Calculated properties

| compound | space group | method | result |
|---|---|---|---|
| DyFe₃B₂ | P6/mmm, no. 191 | PET-OMat-S (machine-learned potential) | unit cell volume (Z = 1) 67.37 Å³ |
| Zr2CN | P4/mmm | DFT (PBE) | unit cell volume (Z = 1) 50.16 Å³ |
| InB₄N₄P | R3m, no. 160 | DFT-LDA | unit cell volume (hexagonal axes, Z = 3) 252.9 Å³ |
| Rb₂Sc₂Bi₂S | I4/mmm, no. 139 | PET-OMat-S (machine-learned potential) | unit cell volume (14 atoms) 477.0 Å³ |
| Ga5PAs2Sb2 | R3m | DFT (PBE) | unit cell volume (hexagonal axes) 780.1 Å³; number of formula units Z 3 |
| HfZrVSe₆ | R3, no. 146 | r2SCAN+D3(BJ) | unit cell volume (hexagonal axes, Z = 3) 633.0 Å³ |
| SnWO₅ | Pmc2₁, no. 26 | RPBE | unit cell volume 194.5 Å³; number of atoms in the cell 14 |
| marcasite-type ruthenium diantimonide | Pnnm, no. 58 | r2SCAN meta-GGA | unit cell volume (Z = 2) 129.0 Å³ |
| Y₂OsAl₄Ge₂ | I4/mmm, no. 139 | r2SCAN meta-GGA | unit cell volume (Z = 2) 349.2 Å³; volume per atom 19.40 Å³ |
| La₂Pd₃Zn₂ | Cmcm, no. 63 | r2SCAN meta-GGA | unit cell volume 588.3 Å³; number of atoms in the cell 28 |
| Hg₂MoSe₂ | R3m, no. 160 | HSEsol | unit cell volume (hexagonal axes, Z = 3) 335.4 Å³ |
| Ba₃PtAu | C2/m, no. 12 | r2SCAN meta-GGA | unit cell volume 711.6 Å³; number of formula units Z 4 |